[r2SCAN] Sr2Mg2PdPtSi4 (space group C222): unit-cell volume (Z = 2) = 391.3 Å³
[vdW-DF3-opt1] Mg2Nb2Zr (space group I4/mmm): conventional cell volume (Z = 2) = 196.0 Å³, volume per atom = 19.60 Å³